Simulation summary

Crystal; Method; Remark; Result
a-SiO₂–Cu₃Al interface; r²SCAN; a learned potential made the glass; "effective work function 4.062 eV; Φm of the separated electrode 4.445 eV; unrelaxed interfacial separation energy per unit area 0.345 J/m2"
a-HfO₂–TiW interface; r²SCAN; "a learned potential made the glass; this method failed a lab check: effective work function on HfO₂"; effective work function 3.65 eV
a-Al₂O₃–AuZr interface; r²SCAN; "a learned potential made the glass; this method failed a lab check: effective work function on HfO₂"; effective work function 3.83 eV
a-Al₂O₃–aluminum interface; r²SCAN; "a learned potential made the glass; this method failed a lab check: effective work function on HfO₂"; effective work function 3.76 eV
a-Al₂O₃–Ba₃Ti interface; r²SCAN; "a learned potential made the glass; this method failed a lab check: effective work function on HfO₂"; effective work function 3.287 eV
a-ZrO₂–Ir₃V interface; r²SCAN; "a learned potential made the glass; this method failed a lab check: effective work function on HfO₂"; effective work function 4.552 eV
a-ZrO₂–MgPt interface; r²SCAN; "a learned potential made the glass; this method failed a lab check: effective work function on HfO₂"; effective work function 3.88 eV
a-ZrO₂–crystalline Ni₃Ta interface, with 7 interfacial O atoms per nm²; r²SCAN; "a learned potential made the glass; this method failed its lab check"; effective work function 4.344 eV
a-ZrO₂–LaRh interface; r²SCAN; "a learned potential made the glass; this method failed a lab check: effective work function on HfO₂"; effective work function 3.587 eV
AuLu on amorphous SiO2; r²SCAN; a learned potential made the glass; "effective work function 3.629 eV; Φm of the separated electrode 3.285 eV"
a-HfO₂–Hf₃Si interface; r²SCAN; "a learned potential made the glass; this method failed a lab check: effective work function on HfO₂"; effective work function 3.50 eV
a-HfO₂–La₃Hf interface; r²SCAN; "a learned potential made the glass; this method failed a lab check: effective work function on HfO₂"; effective work function 3.326 eV